With r2SCAN, we obtain for ScMo₂B₄P (P6̄m2) (spin-orbit: if heavy) a logarithmic mean energy of the phonons that couple in r2SCAN, with any correction for spin-orbit coupling of 29.0 meV, a London penetration depth without defects in r2SCAN, with any correction for spin-orbit coupling of 51 nm, a coherence length without defects in r2SCAN, with any correction for spin-orbit coupling of 56 nm, a spread of the superconducting gap over the Fermi surface in r2SCAN, with any correction for spin-orbit coupling of 53 % and a product of λ and the phonons' mean square energy in r2SCAN, with any correction for spin-orbit coupling of 1165 meV².